Calculated properties

## Si: silicon with 1 F, 3 Si and 1 H added, in charge state +2, structure f9f4e7
PBEsol results
energy change from the start: 1.11 eV